Simulation summary

[r2SCAN meta-GGA] MoRu2 (space group C2/m): cell volume (48 atoms) = 681.1 Å³, volume per atom = 14.19 Å³
[PET-MAD-S 1.6 (machine-learned potential)] lithium nitride hydride (space group I41/a): unit cell volume (Z = 4) = 230.4 Å³
[r2SCAN meta-GGA] AuCa4InN2 (space group Amm2): cell volume V (Z = 2) = 335.2 Å³
[DFT (PBEsol)] S2SeZn3 (space group P3m1): conventional cell volume = 121.2 Å³, number of formula units Z = 1, volume per atom = 20.20 Å³